Simulation summary

According to Boltzmann equation in PET-MAD, on a structure that the potential relaxed and DFT didn't, Li$_3$Al$_4$AsS$_6$ in R3, no. 146 (temperature: 300) has an isotropic average of the lattice thermal conductivity κ$_l$ at 300 K from MLP-based BTE calculations of 20.20 W/mK, a BTE-calculated κ$_{latt}$ in the direction of easiest heat flow at 300 K (ML interatomic potential) of 20.68 W/mK, a phonon thermal conductivity κ$_{ph}$ in the direction where it is lowest, from the Boltzmann equation with an ML potential at 300 K of 19.25 W/mK, a MLIP-based Boltzmann-transport lattice thermal conductivity anisotropy (highest/lowest direction) at 300 K of 1.07, an isotropic average of κ$_l$ at 300 K in the absence of isotopic disorder (MLFF-based Boltzmann transport calculation) of 20.39 W/mK and a mean relative phonon linewidth at 300 K (BTE, machine-learning potential) of 0.71 %.
At the Boltzmann equation in PET-MAD, on a structure that the potential relaxed and DFT didn't level, magnesium selenide (MgSe) in P6$_3$/mmc, no. 194 (temperature: 300) shows an isotropic average of the lattice thermal conductivity κ$_l$ at 300 K from MLP-based BTE calculations of 8.18 W/mK, a BTE-calculated κ$_{latt}$ in the direction of easiest heat flow at 300 K (ML interatomic potential) of 12.31 W/mK, a phonon thermal conductivity κ$_{ph}$ in the direction where it is lowest, from the Boltzmann equation with an ML potential at 300 K of 6.12 W/mK, a MLIP-based Boltzmann-transport lattice thermal conductivity anisotropy (highest/lowest direction) at 300 K of 2.01, an isotropic average of κ$_l$ at 300 K in the absence of isotopic disorder (MLFF-based Boltzmann transport calculation) of 8.41 W/mK and a mean relative phonon linewidth at 300 K (BTE, machine-learning potential) of 3.08 %.